Simulation summary

Calculations on SrHfO3 [R-3c] with r2SCAN meta-GGA yield a conventional cell volume (hexagonal axes) of 411.0 Å³ and a number of atoms in the cell of 30. With r2SCANh, we obtain for Cs8Hf2Zr2Ti11GeO35Te [P1] a cell volume (Z = 1) of 1082 Å³. Calculations on PdGaAl [F-43m] with r2SCAN+rVV10 yield a volume of the conventional unit cell (12 atoms) of 204.0 Å³ and a volume per atom of 17.00 Å³. With DFT-LDA, we obtain for lutecium [P63/mmc] a cell volume of 52.04 Å³ and a number of atoms in the cell of 2. Calculations on Pb2Hf3O8 [C2/m] with r2SCAN meta-GGA yield a unit-cell volume (26 atoms) of 412.9 Å³. Calculations on CuCd2GaS4 [I-4] with r2SCAN meta-GGA yield a volume of the conventional unit cell (16 atoms) of 347.7 Å³. With r2SCAN meta-GGA, we obtain for VPd3 [P63/mmc] a unit cell volume of 115.7 Å³ and a number of formula units Z of 2. With PET-OMat-S (machine-learned potential), we obtain for Ga2Al2NAs3 [Cm] a unit cell volume of 315.0 Å³, a number of atoms in the cell of 16 and a volume per atom of 19.69 Å³. With DFT-LDA, we obtain for CuAgGa2Se4 [I-4] a unit cell volume of 353.8 Å³, a number of formula units Z of 2 and a volume per atom of 22.12 Å³. With r2SCAN meta-GGA, we obtain for K3Te4O12 [P4/mmm] a unit cell volume of 257.3 Å³, a number of formula units Z of 1 and a volume per atom of 13.54 Å³. Calculations on CaCuBi [F-43m] with DFT (PBEsol) yield a cell volume V (12 atoms) of 284.6 Å³. Calculations on Cu2MgSe2 [P-3m1] with r2SCANh yield a unit cell volume (5 atoms) of 88.85 Å³.